{"compound": "MgSc2Br6", "space_group": "C2/m", "method": "r²SCAN+rVV10", "minimum Mg–Br interatomic distance [Å]": 2.65, "minimum Sc–Br interatomic distance [Å]": 2.71}
{"compound": "Sr4BiTe3", "space_group": "Pm-3m", "method": "r²SCAN+rVV10", "heat of formation [eV/atom]": -1.68}
{"compound": "Si2N2O", "space_group": "Cmc21", "system": "F on O's site next to a vacancy of N", "method": "HSE06", "remark": "F_O–v_N can rearrange into a lower defect", "metastable trap level Et − Ev (2+/+) [eV]": 2.16, "metastable trap depth Ec − Et (2+/+) [eV]": 4.45}
{"compound": "CoCr3P6Te2O24", "space_group": "P1", "method": "r²SCAN+U shifted to the HSE06 gap", "long-wavelength refractive index": 1.90, "electronic dielectric constant": 3.61, "refractive index n (λ = 589 nm)": 1.98, "static electronic birefringence": 0.134, "birefringence Δn at 589 nm": 0.177, "lowest photon energy with direct absorption coefficient α_dir ≥ 1 μm⁻¹ [eV]": 2.57}
{"compound": "Au(001) on a ZrSiO4(100) substrate", "method": "r²SCAN+rVV10", "vertical distance across the interface [Å]": 2.07}
{"compound": "rhombohedral lanthanum aluminate", "space_group": "R-3c, No. 167", "system": "N–Ca defect pair (N_{O}–Ca_{La})", "method": "HSE06", "remark": "the host may rearrange around Ca_La–N_O(+1); the host may rearrange around N_O(+2)", "pairing energy for Ca_{La}′ + N_{O}•• ⇌ (Ca_{La}-N_{O})• (> 0 is attractive) [eV]": 0.85}
{"compound": "LiZr2Ta2C3O2", "space_group": "P3m1", "method": "r²SCAN", "magnetization M [μB/atom]": 0.00}
{"compound": "VSe3", "space_group": "P21/m", "method": "r²SCAN+rVV10", "vanadium electric field gradient (Vzz) [×10²¹ V/m²]": 8.04, "quadrupole asymmetry parameter for vanadium": 0.13, "abs(CQ) for V [MHz]": 10.1, "highest V NQR frequency [MHz]": 2.16}
{"compound": "hexagonal tungsten disulfide", "space_group": "P-6m2, No. 187", "system": "Fe on the W site (Fe_{W}), site 2h at 1/3 2/3 0.32, in the growth that favours it most", "method": "r²SCAN+rVV10 with HSE06 band edges", "remark": "further charges may be stable", "formation energy (charge +2, Fermi level at VBM) [eV]": 2.08, "formation energy (charge +1, Fermi level at VBM) [eV]": 2.04, "formation energy (charge 0, Fermi level at VBM) [eV]": 2.36, "formation energy (charge -1, Fermi level at VBM) [eV]": 2.99, "formation energy (charge -2, Fermi level at VBM) [eV]": 4.88}
{"compound": "tetragonal SnAl2Ru3", "space_group": "P4/mmm, No. 123", "method": "r²SCAN", "elastic stiffness constant C11 [GPa]": 344, "elastic stiffness constant C12 [GPa]": 152, "elastic stiffness constant C13 [GPa]": 146, "elastic stiffness constant C33 [GPa]": 364, "elastic stiffness constant C44 [GPa]": 119, "elastic stiffness constant C66 [GPa]": 119}
{"compound": "orthorhombic ReCaKH9", "space_group": "Pnma, No. 62", "method": "r²SCAN", "potassium electric field gradient (Vzz) [×10²¹ V/m²]": -0.93, "quadrupole asymmetry parameter for potassium": 0.15, "abs(CQ) for K [MHz]": 1.36, "highest K NQR frequency [MHz]": 0.683, "calcium electric field gradient (Vzz) [×10²¹ V/m²]": -1.23, "quadrupole asymmetry parameter for calcium": 0.12}
{"compound": "Ni3Mg2Si Laves phase", "system": "neutral Ni on the Si site (Ni_{Si}), 24-atom cell", "method": "AM05", "D(E) averaged from about 0.4 eV below to about 0.4 eV above EF [states/eV per atom]": 0.629}
{"compound": "ErAgSi", "space_group": "P-62m", "method": "r²SCAN", "remark": "4f levels left out", "calculated electronic band gap [eV]": 0.00}
{"compound": "orthorhombic K3B5O10H2", "space_group": "Fdd2, No. 43", "method": "r²SCAN", "hydrogen electric field gradient (Vzz) [×10²¹ V/m²]": 1.09, "quadrupole asymmetry parameter for hydrogen": 0.16, "abs(CQ) for H [MHz]": 0.076, "highest H NQR frequency [MHz]": 0.060}
{"compound": "rhombohedral SnGe4Te4Se", "space_group": "R3m, No. 160", "method": "r²SCAN + spin-orbit coupling", "remark": "The undoped crystal's own electrons and holes change the coefficient by 10 μV/K or more up to 10¹⁸ per cm³ at 600 K and up to 10¹⁹ at 900 K, and the second set's often at heavier doping and lower temperature too. Those values hang on the gap, and on giving electrons and holes the same relaxation time. r2SCAN usually makes a gap too narrow. HSE06 gives these bands a gap of 0.61 eV", "σaa/τ at zero doping and T = 300 K [×10¹⁸ per Ω m s]": 0.00037, "σaa/τ at zero doping and T = 600 K [×10¹⁸ per Ω m s]": 0.12, "σaa/τ at zero doping and T = 900 K [×10¹⁸ per Ω m s]": 1.2}
{"compound": "orthorhombic InBa2SbSe5", "space_group": "Cmc21, No. 36", "system": "Sn on the Sb site (Sn_{Sb}), in the growth that favours it most", "method": "r²SCAN+rVV10 with HSE06 band edges", "remark": "further charges may be stable; By its imaginary polar vibration the perfect crystal would distort at 0 K, and these numbers are for the undistorted form", "formation energy (charge +1, Fermi level at VBM) [eV]": -0.32, "formation energy (charge -1, Fermi level at VBM) [eV]": 0.88}
{"compound": "hexagonal Sn2AlHf6", "space_group": "P-62m, No. 189", "method": "r²SCAN", "N_5d(EF) of Hf in states/(eV·Hf atom)": 0.65, "N_3p(EF) of Al in states/(eV·Al atom)": 0.10, "N_5s(EF) of Sn in states/(eV·Sn atom)": 0.004, "N_5p(EF) of Sn in states/(eV·Sn atom)": 0.099}
{"compound": "monoclinic Ni2Mg5Sc4", "space_group": "P2/m, No. 10", "method": "r²SCAN", "free-carrier plasma frequency [eV]": 3.33, "Fermi velocity vF (rms) [×10⁵ m/s]": 3.57, "ρ0 × λ [×10⁻¹⁶ Ω m²]": 17.5, "minimum plasma frequency [eV]": 2.99, "largest principal plasma frequency [eV]": 3.69, "ρ0λ along the best axis [×10⁻¹⁶ Ω m²]": 14.7}
{"compound": "gallium arsenide", "system": "vacancy-assisted diffusion of substitutional Se on As sites, charge state -2", "method": "RPA+ on r²SCAN's orbitals", "remark": "this method missed its lab check", "activation energy for 3D migration [eV]": 3.05}
{"compound": "CaAg2InF8", "space_group": "P2/m", "method": "r²SCAN", "magnetization M [μB/atom]": 0.08}
{"compound": "trigonal ThP2O6F2", "space_group": "P-3m1, No. 164", "method": "r²SCAN+rVV10 shifted to the HSE06 gap", "long-wavelength refractive index": 1.62, "electronic dielectric constant": 2.64, "refractive index n (λ = 589 nm)": 1.64, "static electronic birefringence": 0.069, "birefringence Δn at 589 nm": 0.074, "Abbe no.": 66}
{"compound": "triclinic Ag2SrSiSeS3", "space_group": "P1, No. 1", "method": "r²SCAN", "remark": "signs depend on the cell's orientation", "lattice-mediated part of the Pockels coefficient r22 [pm/V]": 1.69, "lattice-mediated part of the Pockels coefficient r11 [pm/V]": 1.16, "lattice-mediated part of the Pockels coefficient r53 [pm/V]": -1.74, "lattice-mediated part of the Pockels coefficient r32 [pm/V]": -1.53, "lattice-mediated part of the Pockels coefficient r43 [pm/V]": -1.32, "lattice-mediated part of the Pockels coefficient r21 [pm/V]": -1.24}
{"compound": "rhombohedral IrRh3K4O8", "space_group": "R-3m, No. 166", "method": "r²SCAN", "energy above the convex hull [meV atom⁻¹]": 13, "E_coh [eV/atom]": 4.34, "density [g/cc]": 6.44, "formation energy with SOC [eV/atom]": -1.246, "cohesive energy including spin-orbit coupling [eV/atom]": 4.26}
{"compound": "monoclinic OsLiNa4O6", "space_group": "C2/m, No. 12", "method": "r²SCAN", "largest sphere-integrated spin magnetic moment [μB]": 0.40}